DFT results

tetragonal tantalum cobalt silicide (Ta4CoSi) (space group I422, No. 97) by DFT-r2SCAN -> net magnetic moment 0.0 μB per atom
rhombohedral Mn5Co8Ga3 intermetallic (space group R-3m, No. 166) by DFT-r2SCAN -> net magnetic moment 0.3 μB per atom